Simulation summary

r2SCAN+U gives FeO₂Sb (R3̄m) a formation energy of -1.19 eV atom⁻¹.
revPBE predicts that rock-salt LaN has a formation energy of -1.16 eV atom⁻¹. In experiments on it, the formation enthalpy is -72 kcal/mol (298 K).